{"compound": "orthorhombic CaAg2GaAl", "space_group": "No. 44", "method": "r2SCAN", "shear modulus of elasticity [GPa]": 16.1, "elastic modulus (E) [GPa]": 44.6, "Poisson ratio (ν)": 0.38, "density ρ [g/cm3]": 5.66, "bulk modulus under hydrostatic loading [GPa]": 60.2, "universal anisotropy factor AU": 0.92}
{"compound": "monoclinic Pd6AuIn", "space_group": "No. 12", "method": "r2SCAN", "shear modulus of elasticity [GPa]": 48.1, "elastic modulus (E) [GPa]": 132, "Poisson ratio (ν)": 0.37, "density ρ [g/cm3]": 12.5, "bulk modulus under hydrostatic loading [GPa]": 169, "universal anisotropy factor AU": 1.2}
{"compound": "CaY3Cu4", "space_group": "R-3m", "method": "r2SCAN", "shear modulus of elasticity [GPa]": 32.6, "elastic modulus (E) [GPa]": 83.9, "Poisson ratio (ν)": 0.29, "density ρ [g/cm3]": 5.56, "bulk modulus under hydrostatic loading [GPa]": 65.7, "universal anisotropy factor AU": 0.00}
{"compound": "trigonal Ba3Ca2Au4Zn2", "space_group": "No. 164", "method": "r2SCAN", "shear modulus of elasticity [GPa]": 11.3, "elastic modulus (E) [GPa]": 30.6, "Poisson ratio (ν)": 0.36, "density ρ [g/cm3]": 7.02, "bulk modulus under hydrostatic loading [GPa]": 35.5, "universal anisotropy factor AU": 0.50}
{"compound": "Sr4Pd2Au", "space_group": "Cm", "method": "r2SCAN", "shear modulus of elasticity [GPa]": 16.1, "elastic modulus (E) [GPa]": 41.5, "Poisson ratio (ν)": 0.29, "density ρ [g/cm3]": 5.66, "bulk modulus under hydrostatic loading [GPa]": 32.8, "universal anisotropy factor AU": 0.39}
{"compound": "tetragonal NiPtCu", "space_group": "No. 129", "method": "r2SCAN", "shear modulus of elasticity [GPa]": 75.0, "elastic modulus (E) [GPa]": 201, "Poisson ratio (ν)": 0.34, "density ρ [g/cm3]": 14, "bulk modulus under hydrostatic loading [GPa]": 208, "universal anisotropy factor AU": 2.4}
{"compound": "kesterite Ag2ZnSnTe4", "method": "r2SCAN", "shear modulus of elasticity [GPa]": 16, "elastic modulus (E) [GPa]": 42}
{"compound": "Ni2Al2Se5", "space_group": "P-3m1", "method": "r²SCAN+rVV10", "shear modulus of elasticity [GPa]": 24.5, "elastic modulus (E) [GPa]": 62.1, "Poisson ratio (ν)": 0.27, "density ρ [g/cm3]": 4.99, "bulk modulus under hydrostatic loading [GPa]": 40.5, "universal anisotropy factor AU": 2.0}
{"compound": "SmPdHg", "space_group": "P-62m", "method": "r2SCAN", "shear modulus of elasticity [GPa]": 26.9, "elastic modulus (E) [GPa]": 73.7, "Poisson ratio (ν)": 0.37, "density ρ [g/cm3]": 11.4, "bulk modulus under hydrostatic loading [GPa]": 92.3, "universal anisotropy factor AU": 0.24}
{"compound": "rhombohedral Ti4MoC5", "space_group": "No. 166", "method": "r2SCAN", "shear modulus of elasticity [GPa]": 207, "elastic modulus (E) [GPa]": 499}
{"compound": "CsRbWO2F4", "space_group": "Ama2", "method": "r2SCAN", "shear modulus of elasticity [GPa]": 12, "elastic modulus (E) [GPa]": 32}
{"compound": "Fe2P-type BaI2", "method": "r²SCAN+rVV10", "shear modulus of elasticity [GPa]": 11.4, "elastic modulus (E) [GPa]": 30.0, "Poisson ratio (ν)": 0.31, "density ρ [g/cm3]": 5.22, "bulk modulus under hydrostatic loading [GPa]": 26.1, "universal anisotropy factor AU": 0.32, "observed": "BaI2 (orthorhombic, Pnma): density 5.15 g/cm³ (298 K)"}
{"compound": "tetragonal Cu12GaAl3", "space_group": "No. 123", "method": "r2SCAN", "shear modulus of elasticity [GPa]": 48.6, "elastic modulus (E) [GPa]": 132, "Poisson ratio (ν)": 0.35, "density ρ [g/cm3]": 7.84, "bulk modulus under hydrostatic loading [GPa]": 151, "universal anisotropy factor AU": 4.7}
{"compound": "trigonal KCuRh2O4", "space_group": "No. 164", "method": "r²SCAN+U", "shear modulus of elasticity [GPa]": 53, "elastic modulus (E) [GPa]": 143}
{"compound": "Ti5VGa6", "space_group": "Immm", "method": "r2SCAN", "shear modulus of elasticity [GPa]": 81.3, "elastic modulus (E) [GPa]": 200, "Poisson ratio (ν)": 0.23, "density ρ [g/cm3]": 6.44, "bulk modulus under hydrostatic loading [GPa]": 122, "universal anisotropy factor AU": 0.64}
{"compound": "trigonal AgCuZnF6", "space_group": "No. 163", "method": "r2SCAN", "shear modulus of elasticity [GPa]": 18.5, "elastic modulus (E) [GPa]": 50.9, "Poisson ratio (ν)": 0.37, "density ρ [g/cm3]": 5.02, "bulk modulus under hydrostatic loading [GPa]": 61.3, "universal anisotropy factor AU": 0.69}